Computed values

- TiNiB3 (space group Cmcm): r²SCAN elastic constant (C11) 440 GPa, elastic constant (C12) 124 GPa, elastic constant (C13) 123 GPa, elastic constant (C22) 625 GPa, elastic constant (C23) 109 GPa, elastic constant (C33) 587 GPa
- Ti4SiB (space group P4/mcc): r²SCAN elastic constant (C11) 279 GPa, elastic constant (C12) 103 GPa, elastic constant (C13) 90.1 GPa, elastic constant (C33) 296 GPa, elastic constant (C44) 123 GPa, elastic constant (C66) 104 GPa
- FeCo4Ni7 (space group P-1): r²SCAN elastic constant (C44) 102 GPa, elastic constant (C55) 77.8 GPa, elastic constant (C66) 127 GPa, elastic constant (C14) -3.4 GPa, elastic constant (C15) -41.6 GPa, elastic constant (C16) -0.8 GPa
- FeNi5Al2 (space group Pbam): r²SCAN elastic constant (C44) 133 GPa, elastic constant (C55) 137 GPa, elastic constant (C66) 48.1 GPa
- SrRhCuSb2 (space group P4/nmm): r²SCAN elastic constant (C11) 120 GPa, elastic constant (C12) 55.8 GPa, elastic constant (C13) 65.8 GPa, elastic constant (C33) 126 GPa, elastic constant (C66) 27.9 GPa
- YPtGa2 (space group Cmcm): r²SCAN elastic constant (C11) 210 GPa, elastic constant (C12) 82.0 GPa, elastic constant (C13) 114 GPa, elastic constant (C22) 203 GPa, elastic constant (C23) 53.8 GPa, elastic constant (C33) 160 GPa
- Li7Sn3 (space group P21/m): r²SCAN elastic constant (C46) 7.8 GPa
- GaSiPS (space group P3m1): r2SCAN+rVV10 and r2SCAN elastic constant (C11) 152 GPa, elastic constant (C12) 33.0 GPa, elastic constant (C13) 11.5 GPa, elastic constant (C33) 28.1 GPa, elastic constant (C44) 8.3 GPa, elastic constant (C14) -4.8 GPa